## Zn3SiSe in P3m1, sheet, 3 layers
rev-vdW-DF2 results
cleavage energy: 0.4 J/m²

## BiSbSeTe₂ in R3m, no. 160, ultrathin sheet, 2 ML
PET-OMAD-S+D3(BJ) (machine-learned potential) results
cleavage energy: 0.7 J/m²

## bismuth telluride (Bi₂Te₃) in R-3m, no. 166, ultrathin sheet, 3 ML
PBE+D3(BJ) results
cleavage energy: 0.5 J/m²

## BiSbTe₃ in R3m, no. 160, ultrathin sheet, 1-layer-thick film
PBEsol+D3 results
remark: doubtful: it includes the strain energy of another functional's geometry
cleavage energy: 0.6 J/m²

## SbAsI6 in R3, sheet, 1 layer
PET-OMAD-S+D3(BJ) (machine-learned potential) results
cleavage energy: 0.4 J/m²

## CdI2-type tin diselenide, ultrathin sheet, 3 ML
PBE+D3(BJ) results
cleavage energy: 0.4 J/m²

## BiSb₃Se₃Te₃ in Pm, no. 6, ultrathin sheet, 2 ML
PBE+D3(BJ) results
cleavage energy: 0.4 J/m²

## 4Hb-tantalum diselenide, ultrathin sheet, 1-layer-thick film
PBE+D3(BJ) results
remark: doubtful
cleavage energy: 0.7 J/m²

## SnVS₄ in P2/m, no. 10, ultrathin sheet, 2 ML
PBE+D3(BJ) results
cleavage energy: 0.4 J/m²

## ordered GaTe₀.₅Se₀.₅ in P3m1, no. 156, ultrathin sheet, 3 ML
PET-OMat-S+D3(BJ) (machine-learned potential) results
cleavage energy: 0.3 J/m²

## PbBr2 in Cmce, sheet, 4 layers
LDA results
cleavage energy: 0.1 J/m²

## ReMoNbS₆ in Cm, no. 8, ultrathin sheet, 3 ML
r²SCAN+D3(BJ) results
cleavage energy: 0.5 J/m²

## ordered GeS₀.₅Se₀.₅ in P2₁/m, no. 11, ultrathin sheet, 1-layer-thick film
rev-vdW-DF2 results
cleavage energy: 0.5 J/m²

## PbSnO2 in P4/nmm, sheet, 3 layers
revPBE+D3(BJ) results
cleavage energy: 0.6 J/m²

## vanadyl arsenate (VAsO₅) in Pmn2₁, no. 31, ultrathin sheet, 1-layer-thick film
MACE-MPA-0+D3(BJ) (machine-learned potential) results
cleavage energy: 0.2 J/m²

## ordered PtS₀.₂₅Se₁.₇₅ in Pm, no. 6, ultrathin sheet, 1-layer-thick film
r²SCAN+D3(BJ) results
cleavage energy: 0.4 J/m²

## HfSSe in C2/m, sheet, 2 layers
PBE+D3(BJ) results
cleavage energy: 0.4 J/m²

## 2H-TaS2 in P63/mmc, sheet, 2 layers
PBE+D3(BJ) results
cleavage energy: 0.6 J/m²

## TiPBr in P3m1, no. 156, ultrathin sheet, 1-layer-thick film
r²SCAN+D3(BJ) results
cleavage energy: 0.4 J/m²

## ZrHf₂S₆ in C2/m, no. 12, ultrathin sheet, 2 ML
PET-OMat-S+D3(BJ) (machine-learned potential) results
cleavage energy: 0.4 J/m²

## alpha-bismuth selenide, ultrathin sheet, 1-layer-thick film
PBE+D3(BJ) results
cleavage energy: 0.4 J/m²

## In2SbI in P63mc, sheet, 3 layers
PBE+D3(BJ) results
cleavage energy: 0.3 J/m²

## Nb2SeS3Br4 in Cm, sheet, 2 layers
PBE+D3(BJ) results
cleavage energy: 0.3 J/m²

## α-vanadium pentoxide, ultrathin sheet, 2 ML
PBE+D3(BJ) results
cleavage energy: 0.4 J/m²